| Crystal | Symmetry | Functional | E_hull [meV/atom] | Cohesive energy of the solid [eV per atom] | Total density of states (TDOS) at EF [per eV per atom] | Band-structure Sommerfeld coefficient γ_band [mJ/(mol K²)] | Crystal density [g cm⁻³] |
|---|---|---|---|---|---|---|---|
| Ni₂Cu₃Al₃ | P1̄ | r2SCAN | 73 | 4.34 | 0.31 | 5.92 | 6.72 |